We ran phonons alone in r2SCAN, at 300 K on Nb$_{3}$MoN$_{4}$ (No. 187) and found that its mean free path of electrons at 300 K in r2SCAN is 7.6 nm.